First-principles data

Q: What does PET-OMAD-S (machine-learned potential) give for the tin lead germanide SnPbGe2 (Pmm2) (under biaxial strain of -2.4% in the (100) plane)?
A: The minimum optical phonon frequency ω_min at the Γ point (imaginary modes negative) is 30.92 cm-1.

Q: What does HSE06 defect energies with mass action give for WSe2:Ta (N_Ta = 10^19.3 cm⁻³, T_growth = 600 °C, anion share = 0.5)?
A: The log10 of the free hole concentration p in cm⁻³ is 18.35, the log10 of the solid solubility limit in atoms/cm³ is 20.53 and the solute supersaturation Δμ is -0.544 eV.